First-principles data

| Formula | Symmetry | Method | Result |
|---|---|---|---|
| Cu2OSe | I-42d, No. 122 | HSE06 | unit-cell volume (Z = 4) 242.4 Å³; volume per atom 15.15 Å³ |
| delafossite InAgO2 | - | LDA+U | volume of the conventional unit cell (hexagonal axes, Z = 3) 168.9 Å³ |